First-principles data

r²SCAN + spin-orbit coupling run on In2ZnCu2S5 in Cm, no. 8, valence-band holes (remark: The undoped crystal's own electrons and holes change the coefficient by 10 μV/K or more up to 10¹⁹ per cm³ at 600 K and up to 10²⁰ at 900 K, and the second set's often at heavier doping and lower temperature too. Those values, of which some even have their sign reversed, hang on the gap, and on giving electrons and holes the same relaxation time. r2SCAN usually makes a gap too narrow. HSE06 gives these bands a gap of 1.17 eV) finished: peak relaxation-time-normalized power factor at 300 K = 7.0 ×10¹⁰ W/(m K² s), peak relaxation-time-normalized power factor at 600 K = 12 ×10¹⁰ W/(m K² s), peak relaxation-time-normalized power factor at 900 K = 19 ×10¹⁰ W/(m K² s)
r²SCAN + spin-orbit coupling run on AlZnLa3S7 in P6_3, no. 173, free carriers (electrons) finished: peak relaxation-time-normalized power factor at 300 K = 8.9 ×10¹⁰ W/(m K² s), peak relaxation-time-normalized power factor at 600 K = 14 ×10¹⁰ W/(m K² s), peak relaxation-time-normalized power factor at 900 K = 17 ×10¹⁰ W/(m K² s)
r²SCAN + spin-orbit coupling run on WZr3N6 in Cmc2_1, no. 36, free carriers (electrons) finished: peak relaxation-time-normalized power factor at 300 K = 9.5 ×10¹⁰ W/(m K² s), peak relaxation-time-normalized power factor at 600 K = 25 ×10¹⁰ W/(m K² s), peak relaxation-time-normalized power factor at 900 K = 35 ×10¹⁰ W/(m K² s)
HSE06 + spin-orbit coupling run on Y4N2Se2S in C2/m, no. 12, free carriers (electrons) finished: peak relaxation-time-normalized power factor at 300 K = 11 ×10¹⁰ W/(m K² s), peak relaxation-time-normalized power factor at 600 K = 20 ×10¹⁰ W/(m K² s), peak relaxation-time-normalized power factor at 900 K = 28 ×10¹⁰ W/(m K² s)
r²SCAN + spin-orbit coupling run on PbO in Pnma, electrons finished: peak relaxation-time-normalized power factor at 300 K = 9.5 ×10¹⁰ W/(m K² s), peak relaxation-time-normalized power factor at 600 K = 28 ×10¹⁰ W/(m K² s), peak relaxation-time-normalized power factor at 900 K = 49 ×10¹⁰ W/(m K² s)
r²SCAN + spin-orbit coupling run on TiBa2Se4 in P2_1/m, no. 11, valence-band holes finished: peak relaxation-time-normalized power factor at 300 K = 15 ×10¹⁰ W/(m K² s), peak relaxation-time-normalized power factor at 600 K = 25 ×10¹⁰ W/(m K² s), peak relaxation-time-normalized power factor at 900 K = 28 ×10¹⁰ W/(m K² s)
HSE06 + spin-orbit coupling run on CdNaSb in Pnma, no. 62, valence-band holes finished: peak relaxation-time-normalized power factor at 300 K = 4.3 ×10¹⁰ W/(m K² s), peak relaxation-time-normalized power factor at 600 K = 13 ×10¹⁰ W/(m K² s), peak relaxation-time-normalized power factor at 900 K = 23 ×10¹⁰ W/(m K² s)
HSE06 + spin-orbit coupling run on ordered Ba0.2Ca0.8Te in C2/m, no. 12, free carriers (electrons) finished: peak relaxation-time-normalized power factor at 300 K = 10 ×10¹⁰ W/(m K² s), peak relaxation-time-normalized power factor at 600 K = 28 ×10¹⁰ W/(m K² s), peak relaxation-time-normalized power factor at 900 K = 46 ×10¹⁰ W/(m K² s)
r²SCAN + spin-orbit coupling run on Ir3ScB4 in P6_3/m, no. 176, valence-band holes (remark: The undoped crystal's own electrons and holes change the coefficient by 10 μV/K or more up to 10²¹ per cm³ at 300 K, up to 10²¹ at 600 K and up to 10²¹ at 900 K, and the second set's often at heavier doping and lower temperature too. Those values hang on the overlap, and on giving electrons and holes the same relaxation time. r2SCAN can close a real gap. HSE06 gives these bands no gap) finished: peak relaxation-time-normalized power factor at 300 K = 3.5 ×10¹⁰ W/(m K² s), peak relaxation-time-normalized power factor at 600 K = 4.4 ×10¹⁰ W/(m K² s), peak relaxation-time-normalized power factor at 900 K = 2.2 ×10¹⁰ W/(m K² s)
r²SCAN + spin-orbit coupling run on Ca4NF5 in Immm, no. 71, free carriers (electrons) finished: peak relaxation-time-normalized power factor at 300 K = 3.1 ×10¹⁰ W/(m K² s), peak relaxation-time-normalized power factor at 600 K = 8.4 ×10¹⁰ W/(m K² s), peak relaxation-time-normalized power factor at 900 K = 15 ×10¹⁰ W/(m K² s)
HSE06 + spin-orbit coupling run on C24H20BRb in I-42m, no. 121, free carriers (electrons) finished: peak relaxation-time-normalized power factor at 300 K = 6.4 ×10¹⁰ W/(m K² s), peak relaxation-time-normalized power factor at 600 K = 7.8 ×10¹⁰ W/(m K² s), peak relaxation-time-normalized power factor at 900 K = 7.9 ×10¹⁰ W/(m K² s)
HSE06 + spin-orbit coupling run on SnSrTe2 in P4/mmm, no. 123, free carriers (electrons) finished: peak relaxation-time-normalized power factor at 300 K = 18 ×10¹⁰ W/(m K² s), peak relaxation-time-normalized power factor at 600 K = 63 ×10¹⁰ W/(m K² s), peak relaxation-time-normalized power factor at 900 K = 130 ×10¹⁰ W/(m K² s)
r²SCAN + spin-orbit coupling run on H3O5LiS in Pna2_1, no. 33, valence-band holes (remark: The holes are so heavy that they may hop rather than move in bands, which the calculation assumes) finished: peak relaxation-time-normalized power factor at 300 K = 7.6 ×10¹⁰ W/(m K² s), peak relaxation-time-normalized power factor at 600 K = 7.9 ×10¹⁰ W/(m K² s), peak relaxation-time-normalized power factor at 900 K = 6.7 ×10¹⁰ W/(m K² s)
r²SCAN + spin-orbit coupling run on Bi2MgTe4 in R-3m, holes (remark: The undoped crystal's own electrons and holes change the coefficient by 10 μV/K or more up to 10¹⁸ per cm³ at 300 K, up to 10¹⁹ at 600 K and up to 10²⁰ at 900 K, and the second set's often at heavier doping and lower temperature too. Those values, of which some even have their sign reversed, hang on the gap, and on giving electrons and holes the same relaxation time. r2SCAN usually makes a gap too narrow. HSE06 gives these bands a gap of 0.16 eV) finished: maximum power factor divided by relaxation time at 300 K with a Seebeck coefficient magnitude of at least 100 μV/K = 2.7 ×10¹⁰ W/(m K² s)
r²SCAN + spin-orbit coupling run on Sr3Lu2O6 in I4/mmm, holes finished: peak relaxation-time-normalized power factor at 300 K = 10 ×10¹⁰ W/(m K² s), peak relaxation-time-normalized power factor at 600 K = 22 ×10¹⁰ W/(m K² s), peak relaxation-time-normalized power factor at 900 K = 29 ×10¹⁰ W/(m K² s)
HSE06 run on SmRbO2 in R-3m, no. 166, valence-band holes finished: peak relaxation-time-normalized power factor at 300 K = 46 ×10¹⁰ W/(m K² s), peak relaxation-time-normalized power factor at 600 K = 65 ×10¹⁰ W/(m K² s), peak relaxation-time-normalized power factor at 900 K = 68 ×10¹⁰ W/(m K² s)
r²SCAN + spin-orbit coupling run on AuAgP3 in C2/m, no. 12, free carriers (electrons) (remark: The undoped crystal's own electrons and holes change the coefficient by 10 μV/K or more up to 10¹⁸ per cm³ at 300 K, up to 10¹⁹ at 600 K and up to 10¹⁹ at 900 K, and the second set's often at heavier doping and lower temperature too. Those values hang on the gap, and on giving electrons and holes the same relaxation time. r2SCAN usually makes a gap too narrow. HSE06 gives these bands a gap of 0.56 eV) finished: peak relaxation-time-normalized power factor at 300 K = 7.2 ×10¹⁰ W/(m K² s), peak relaxation-time-normalized power factor at 600 K = 23 ×10¹⁰ W/(m K² s), peak relaxation-time-normalized power factor at 900 K = 41 ×10¹⁰ W/(m K² s)
HSE06 + spin-orbit coupling run on Nb3LiO8 in C2/c, no. 15, valence-band holes finished: peak relaxation-time-normalized power factor at 300 K = 9.2 ×10¹⁰ W/(m K² s), peak relaxation-time-normalized power factor at 600 K = 17 ×10¹⁰ W/(m K² s), peak relaxation-time-normalized power factor at 900 K = 19 ×10¹⁰ W/(m K² s)
HSE06 + spin-orbit coupling run on MgZnTe2 in P-4m2, electrons finished: peak relaxation-time-normalized power factor at 300 K = 3.7 ×10¹⁰ W/(m K² s), peak relaxation-time-normalized power factor at 600 K = 14 ×10¹⁰ W/(m K² s), peak relaxation-time-normalized power factor at 900 K = 34 ×10¹⁰ W/(m K² s)
HSE06 + spin-orbit coupling run on KH3FPO4 in P2_1/c, no. 14, valence-band holes (remark: The holes are so heavy that they may hop rather than move in bands, which the calculation assumes) finished: peak relaxation-time-normalized power factor at 600 K = 6.9 ×10¹⁰ W/(m K² s), peak relaxation-time-normalized power factor at 900 K = 6.7 ×10¹⁰ W/(m K² s)
HSE06 + spin-orbit coupling run on ordered Ga0.75Al0.25P in P-43m, no. 215, valence-band holes finished: peak relaxation-time-normalized power factor at 300 K = 16 ×10¹⁰ W/(m K² s), peak relaxation-time-normalized power factor at 600 K = 46 ×10¹⁰ W/(m K² s), peak relaxation-time-normalized power factor at 900 K = 83 ×10¹⁰ W/(m K² s)
r²SCAN + spin-orbit coupling run on Ca2MgSbN in P4/mmm, electrons (remark: The undoped crystal's own electrons and holes change the coefficient by 10 μV/K or more up to 10¹⁹ per cm³ at 300 K, up to 10¹⁹ at 600 K and up to 10²⁰ at 900 K, and the second set's often at heavier doping and lower temperature too. Those values, of which some even have their sign reversed, hang on the gap, and on giving electrons and holes the same relaxation time. r2SCAN usually makes a gap too narrow. HSE06 gives these bands a gap of 0.05 eV) finished: peak relaxation-time-normalized power factor at 300 K = 3.3 ×10¹⁰ W/(m K² s), peak relaxation-time-normalized power factor at 600 K = 7.4 ×10¹⁰ W/(m K² s), peak relaxation-time-normalized power factor at 900 K = 16 ×10¹⁰ W/(m K² s)
HSE06 + spin-orbit coupling run on Ca3AsP in P2_1/c, no. 14, free carriers (electrons) finished: peak relaxation-time-normalized power factor at 600 K = 12 ×10¹⁰ W/(m K² s)
HSE06 + spin-orbit coupling run on ordered Ge0.25Si0.75 in P-4m2, no. 115, valence-band holes finished: maximum power factor divided by relaxation time at 300 K with a Seebeck coefficient magnitude of at least 100 μV/K = 12 ×10¹⁰ W/(m K² s)